r2SCAN with spin–orbit coupling run on SrIr2Ge2 [I4/mmm] (remark: The undoped crystal's own electrons and holes change the coefficient by 10 μV/K or more up to 10²¹ per cm³ at 300 K, up to 10²¹ at 600 K and up to 10²¹ at 900 K, and the second set's often at heavier doping and lower temperature too. Those values, of which some even have their sign reversed, hang on the overlap, and on giving electrons and holes the same relaxation time. HSE06 gives these bands no gap) finished: intrinsic σ/τ at 300 K = 310 ×10¹⁸ per Ω m s, intrinsic σ/τ at 600 K = 310 ×10¹⁸ per Ω m s, intrinsic σ/τ at 900 K = 310 ×10¹⁸ per Ω m s